* FeInF3 (space group I4/mcm): r2SCAN+U total moment μ_tot 0.00 μB per formula unit
* La2VNiO6 (space group R-3): r²SCAN (remark: not the ground state) net moment 3.0 μB/formula unit
* Hf2Co6B (space group Fm-3m): GGA-PBEsol total moment μ_tot 1.96 μB per formula unit
* BaCa2Sb2 (space group I4/mmm): r2SCAN+rVV10 magnetic moment 0.00 μB per formula unit